Simulation summary

| Compound | Space group | observed | Functional | Electron-phonon coupling constant |
|---|---|---|---|---|
| Sm-type Li | - | Li (phase not stated): electron–phonon coupling constant = 0.45 (point-contact (transport-like) lambda, free-electron model, point-contact spectroscopy) | linear response in r²SCAN | 0.37 |
| Ti$_2$CN | R-3m | - | linear response in r²SCAN | 0.46 |